Computed values

orthorhombic Ba2FeS3 [No. 62] / DFT (r2SCAN) / T_ord (mean field) 149 K / T_CW -173 K
tetragonal RhPt2Au [No. 123] / DFT (r2SCAN) / T_ord (mean field) 799 K / T_CW 729 K / spin-wave bandwidth 925 meV
orthorhombic AlMoO4 [No. 65] / DFT (r2SCAN) / T_ord (mean field) 419 K / T_CW -331 K
monoclinic RbFe2Br8 [No. 12] / DFT (r2SCAN) / T_ord (mean field) 200 K